Simulation summary

## NaErO2 (C2/c), interstitial Na
r²SCAN with HSE06 band edges results
remark: further charges may be stable
number of singly occupied orbitals in the +1 charge state: 0.00
number of singly occupied orbitals in the 0 charge state: 1

## trigonal Ge3N4 (P31c, no. 159), N-site vacancy, Wyckoff position 6c at (0.0, 0.68, 0.04)
r²SCAN with HSE06 band edges results
remark: further charges may be stable
number of singly occupied orbitals in the +1 charge state: 0.00
number of singly occupied orbitals in the 0 charge state: 1
number of singly occupied orbitals in the -1 charge state: 0.00
number of singly occupied orbitals in the -2 charge state: 1

## orthorhombic ZnMgS2 (Pmc2_1, no. 26), Zn-on-S antisite, 2a (0, 0.17, 0.39)
r²SCAN with HSE06 band edges results
remark: further charges may be stable
number of singly occupied orbitals in the +2 charge state: 0.00
number of singly occupied orbitals in the +1 charge state: 1
number of singly occupied orbitals in the 0 charge state: 0.00
number of singly occupied orbitals in the -1 charge state: 1

## RuPSe (P21/c), N on Se's site
r²SCAN with HSE06 band edges results
number of singly occupied orbitals in the 0 charge state: 1
number of singly occupied orbitals in the -1 charge state: 0.00